DFT results

Q: What does r²SCAN+rVV10 give for BaAgAs [P63/mmc, No. 194]?
A: The specific heat capacity at room temperature is 0.233 J/(g K).

Task: estimate the r2SCAN meta-GGA result for SrSi2O5 [Cmce, No. 64].
Answer: specific heat capacity at room temperature 0.587 J/(g K)